compound  space group  case  functional  remark  result
Sr3Al2P4  C2/c, no. 15  Co incorporated on the Al sublattice (Co_Al)  r2SCAN with HSE06 band edges  -  unpaired electron number in the q = -1 state 3; unpaired electron number in the q = -2 state 2
Mg2SnS4  Pnma  N on S's site, site 4c at 0.41 0.25 0.3  r2SCAN with HSE06 band edges  -  unpaired electron number in the q = +3 state 0.00; unpaired electron number in the q = 0 state 1; unpaired electron number in the q = -1 state 0.00
ZnAl10O16  R3m, no. 160  antisite Zn on the Al sublattice (Zn_Al), Wyck. 3a, frac. coords. 0 0 0.62  r2SCAN with HSE06 band edges  further charges may be stable  unpaired electron number in the q = 0 state 1; unpaired electron number in the q = -1 state 0.00
γ-tantalum oxynitride  -  Ta self-interstitial (Ta_i)  r2SCAN with HSE06 band edges  further charges may be stable  unpaired electron number in the q = +5 state 0.00; unpaired electron number in the q = +3 state 0.00; unpaired electron number in the q = +2 state 1; unpaired electron number in the q = +1 state 0.00
silver metasilicate  P2_12_12_1, no. 19  missing Ag atom (v_Ag), Wyck. 4a, frac. coords. 0.02 0.09 0.28  r2SCAN with HSE06 band edges  further charges may be stable  unpaired electron number in the q = 0 state 1; unpaired electron number in the q = -1 state 0.00
MgMoN2  P6_3/mmc, no. 194  H in an interstitial position (H_i)  r2SCAN with HSE06 band edges  further charges may be stable  unpaired electron number in the q = +1 state 0.00; unpaired electron number in the q = 0 state 1
dolomite-type MgSn(BO3)2  -  F incorporated on the O sublattice (F_O)  r2SCAN with HSE06 band edges  -  unpaired electron number in the q = +1 state 0.00; unpaired electron number in the q = 0 state 1; unpaired electron number in the q = -1 state 0.00
GaPSeS3  P1, no. 1  N incorporated on the S sublattice (N_S), Wyck. 1a, frac. coords. 0.36 0.86 0.26  r2SCAN with HSE06 band edges  further charges may be stable  unpaired electron number in the q = 0 state 1; unpaired electron number in the q = -1 state 0.00